Ca8Au2Sn [C2/m, #12] by r2SCAN -> volume 31.9 Å³ per atom